Computed values

Compound	Space group	Method	Result
La4Pd3Bi8	P-4m2	r2SCAN+rVV10	energy above the hull (EAH) 15 meV/atom; atomisation energy per atom 4.20 eV/atom; total DOS at the Fermi energy 0.64 per eV per atom; unenhanced Sommerfeld coefficient γ 22.8 mJ/(mol K²); density ρ 9.88 g cm⁻³; formation energy E_f calculated with spin–orbit coupling (SOC) -0.817 eV/atom
Ca-Mg-Ir-Al compound Ca₂MgIr₂Al	Ibam	r2SCAN	energy above the hull (EAH) 42 meV/atom; atomisation energy per atom 4.51 eV/atom; total DOS at the Fermi energy 0.25 per eV per atom; unenhanced Sommerfeld coefficient γ 3.54 mJ/(mol K²); density ρ 6.91 g cm⁻³; formation energy E_f calculated with spin–orbit coupling (SOC) -0.527 eV/atom
Mg-Pd-Pt compound Mg₄PdPt₅	Pmmm	r2SCAN	energy above the hull (EAH) 46 meV/atom; atomisation energy per atom 4.67 eV/atom; total DOS at the Fermi energy 0.39 per eV per atom; unenhanced Sommerfeld coefficient γ 9.1 mJ/(mol K²); density ρ 12.68 g cm⁻³; formation energy E_f calculated with spin–orbit coupling (SOC) -0.699 eV/atom
Y-Co-Zn compound Y₂CoZn	P2₁/m	r2SCAN	energy above the hull (EAH) 82 meV/atom; atomisation energy per atom 3.78 eV/atom; total DOS at the Fermi energy 0.72 per eV per atom; unenhanced Sommerfeld coefficient γ 6.80 mJ/(mol K²); density ρ 5.71 g cm⁻³
NiPdTe2	Immm	r2SCAN+rVV10	energy above the hull (EAH) 84 meV/atom; atomisation energy per atom 3.80 eV/atom; total DOS at the Fermi energy 0.39 per eV per atom; unenhanced Sommerfeld coefficient γ 3.68 mJ/(mol K²); density ρ 7.69 g cm⁻³; formation energy E_f calculated with spin–orbit coupling (SOC) -0.206 eV/atom
thulium rhodium boride (TmRhB₄)	Pbam	r2SCAN	energy above the hull (EAH) 0.0 meV/atom; total DOS at the Fermi energy 0.22 per eV per atom; unenhanced Sommerfeld coefficient γ 3.06 mJ/(mol K²); density ρ 8.77 g cm⁻³
niobium nickel phosphide (Nb₂Ni₁₂P₇)	P6̄	r2SCAN	energy above the hull (EAH) 0.0 meV/atom; atomisation energy per atom 5.05 eV/atom; total DOS at the Fermi energy 0.24 per eV per atom; unenhanced Sommerfeld coefficient γ 11.8 mJ/(mol K²); density ρ 7.66 g cm⁻³
TiMn3P2	C2/m	r2SCAN	energy above the hull (EAH) 165 meV/atom; atomisation energy per atom 4.17 eV/atom; total DOS at the Fermi energy 0.44 per eV per atom; unenhanced Sommerfeld coefficient γ 6.18 mJ/(mol K²); density ρ 5.88 g cm⁻³
Sr3Ca	I4/mmm	r2SCAN	energy above the hull (EAH) 23 meV/atom; atomisation energy per atom 1.85 eV/atom; total DOS at the Fermi energy 0.84 per eV per atom; unenhanced Sommerfeld coefficient γ 7.88 mJ/(mol K²); density ρ 2.36 g cm⁻³
rubidium actinium tantalum oxide (Rb₂AcTa₂O₇)	I4/mmm	r2SCAN	energy above the hull (EAH) 0.0 meV/atom; atomisation energy per atom 6.40 eV/atom; total DOS at the Fermi energy 0.09 per eV per atom; unenhanced Sommerfeld coefficient γ 2.5 mJ/(mol K²); density ρ 7.83 g cm⁻³; formation energy E_f calculated with spin–orbit coupling (SOC) -2.990 eV/atom
SrNiCmO₄	I4mm	r2SCAN+U	energy above the hull (EAH) 18 meV/atom; total DOS at the Fermi energy 0.14 per eV per atom; unenhanced Sommerfeld coefficient γ 0.40 ×10⁻⁴ k_B/K per atom; density ρ 8.63 g cm⁻³; total moment μ_tot 8 μB per formula unit; formation energy E_f calculated with spin–orbit coupling (SOC) -2.566 eV/atom
Zr-Ag-In compound Zr₄AgIn	Cmmm	r2SCAN	energy above the hull (EAH) 68 meV/atom; atomisation energy per atom 4.84 eV/atom; total DOS at the Fermi energy 0.96 per eV per atom; unenhanced Sommerfeld coefficient γ 13.56 mJ/(mol K²); density ρ 7.46 g cm⁻³